{"formula": "MgZnO2", "sg": "Pmmn", "case": "-1.5% biaxial strain in the (100) plane", "xc": "PBEsol", "energy difference ΔE with respect to the unstrained lattice [meV per atom]": 5.352, "direction-averaged in-plane stress σip (positive for tension) [GPa]": -5.409}
{"formula": "In₂C₃N₆", "sg": "C2/m", "case": "uniaxial strain ε = -1.5% along [100]", "xc": "r2SCAN", "energy difference ΔE with respect to the unstrained lattice [meV per atom]": 0.593, "stress along the uniaxial loading direction (positive for tension) [GPa]": -1.076}
{"formula": "ordered Mg₀.₅Cd₀.₅S", "sg": "P4̄m2", "case": "under biaxial strain of -1.2% in the (001) plane", "xc": "mBEEF", "energy difference ΔE with respect to the unstrained lattice [meV per atom]": 1.498, "direction-averaged in-plane stress σip (positive for tension) [GPa]": -0.744}
{"formula": "ordered Sn₀.₅Si₀.₅O₂", "sg": "I4̄", "case": "-3.6% [100] uniaxial strain, lateral dimensions fixed", "xc": "N12", "energy difference ΔE with respect to the unstrained lattice [meV per atom]": 4.563, "stress along the uniaxial loading direction (positive for tension) [GPa]": -1.757}
{"formula": "zinc-blende GaN", "sg": "F-43m", "case": "+3.6% shear strain between [110] and [001]", "xc": "PBEsol", "energy difference ΔE with respect to the unstrained lattice [meV per atom]": 6.940, "shear stress σs [GPa]": 5.421}
{"formula": "In6PSb5", "sg": "C222", "case": "+4.5% shear strain between [100] and [010]", "xc": "r2SCAN", "energy difference ΔE with respect to the unstrained lattice [meV per atom]": 6.506, "shear stress σs [GPa]": 1.383}
{"formula": "ordered Cd₀.₅Zn₀.₅S₀.₅Se₀.₅", "sg": "P6₃mc", "case": "under biaxial strain of -2% in the (101̄0) plane", "xc": "Stillinger-Weber (force field)", "energy difference ΔE with respect to the unstrained lattice [meV per atom]": 8.198, "direction-averaged in-plane stress σip (positive for tension) [GPa]": -2.792}
{"formula": "ordered Na₀.₅Li₀.₅TaS₂", "sg": "P3̄m1", "case": "-1.5% biaxial strain in (0001), no Poisson relaxation", "xc": "PBEsol", "energy difference ΔE with respect to the unstrained lattice [meV per atom]": 6.433, "direction-averaged in-plane stress σip (positive for tension) [GPa]": -4.036}
{"formula": "SbNO", "sg": "Cc", "case": "under biaxial strain of +0.5% in the (001) plane", "xc": "PBEsol", "energy difference ΔE with respect to the unstrained lattice [meV per atom]": 0.076, "direction-averaged in-plane stress σip (positive for tension) [GPa]": 0.122}
{"formula": "wurtz-kesterite Ag₂ZnSiS₄", "case": "uniaxial strain ε = -3% along [001]", "xc": "r2SCAN+D3(BJ)", "energy difference ΔE with respect to the unstrained lattice [meV per atom]": 2.881, "stress along the uniaxial loading direction (positive for tension) [GPa]": -1.437}
{"formula": "Co₂RhNi₂Al₅", "sg": "Amm2", "case": "under biaxial strain of +0.5% in the (010) plane", "xc": "PET-OMat-S (machine-learned potential)", "energy difference ΔE with respect to the unstrained lattice [meV per atom]": 0.636, "direction-averaged in-plane stress σip (positive for tension) [GPa]": 1.651}
{"formula": "LiLa₂AuO₂Te₂", "sg": "P4̄m2", "case": "+1.5% biaxial strain in (001), no Poisson relaxation", "xc": "PBEsol", "energy difference ΔE with respect to the unstrained lattice [meV per atom]": 5.059, "direction-averaged in-plane stress σip (positive for tension) [GPa]": 2.495}
{"formula": "ordered Mg₀.₂Cd₀.₈S", "sg": "R3m", "case": "-3.6% biaxial strain in (112̄0), no Poisson relaxation", "xc": "PET-MAD-S 1.6 (machine-learned potential)", "energy difference ΔE with respect to the unstrained lattice [meV per atom]": 28.26, "direction-averaged in-plane stress σip (positive for tension) [GPa]": -5.381}
{"formula": "ScHfTaO₆", "sg": "P4₂nm", "case": "+4.5% [100] uniaxial strain, lateral dimensions fixed", "xc": "MACE-MPA-0+D3(BJ) (machine-learned potential)", "energy difference ΔE with respect to the unstrained lattice [meV per atom]": 19.63, "stress along the uniaxial loading direction (positive for tension) [GPa]": 11.22}
{"formula": "ordered Ge₀.₂₅Si₀.₇₅", "sg": "R3m", "case": "+1.6% biaxial strain in (0001), no Poisson relaxation", "xc": "PET-OMAD-S (machine-learned potential)", "energy difference ΔE with respect to the unstrained lattice [meV per atom]": 6.591, "direction-averaged in-plane stress σip (positive for tension) [GPa]": 3.087}
{"formula": "RbCdSbBr₃Cl₃", "sg": "P1", "case": "uniaxial strain ε = -1.6% along [100]", "xc": "BLYP", "energy difference ΔE with respect to the unstrained lattice [meV per atom]": 0.526, "stress along the uniaxial loading direction (positive for tension) [GPa]": -0.231}